Computed values

bcc Cr, neutral Cr vacancy, Cr-rich chemical potentials by r²SCAN → unrelaxed formation energy 2.94 eV, change of net moment 3.9 μB
Y₀.₃₅Sc₀.₆₅VO₄ (space group I4₁/a), statistically disordered mixed crystal by r²SCAN → mean nearest neighbour distances (Y–O) 2.34 Å, mean nearest neighbour distances (Sc–O) 2.25 Å
Rb₂CeO₃ (space group C2/m) by r²SCAN → mean phonon frequency (Rb) 91 cm-1, mean phonon frequency (Ce) 155 cm-1, mean phonon frequency (O) 304 cm-1
chalcopyrite CuBSe₂ (space group I4̄2d) by r²SCAN → lattice constant a 5.286 Å, lattice constant c 9.674 Å, density 5.707 g/cm³, mean distance to the nearest neighbour 2.162 Å